Calculated properties

| crystal | symmetry | case | method | remark | result |
|---|---|---|---|---|---|
| 4H-SiC | - | (N$_{\mathrm{i}}$–Si$_{\mathrm{C}}$) defect complex | hybrid DFT (HSE06) | Si_C–N_i can rearrange into a lower defect; N_i can rearrange into a lower defect | binding energy (positive if they attract) (Fermi level at mid-gap) 0.94 eV; binding energy (positive if they attract) (Fermi level at the conduction band's bottom) -0.03 eV |
| monoclinic HfO$_{2}$ | #14 | (V$_{\mathrm{O}}$–Lu$_{\mathrm{Hf}}$) defect complex | PBE0 | - | binding energy (positive if they attract) (Lu_Hf(-1) + v_O(+2) → Lu_Hf–v_O(+1)) 0.77 eV; binding energy (positive if they attract) (Lu_Hf(-1) + v_O(+1) → Lu_Hf–v_O(0)) 0.50 eV; binding energy (positive if they attract) (Lu_Hf(-1) + v_O(0) → Lu_Hf–v_O(-1)) 0.00 eV; binding energy (positive if they attract) (Lu_Hf(-1) + v_O(-1) → Lu_Hf–v_O(-2)) -0.27 eV |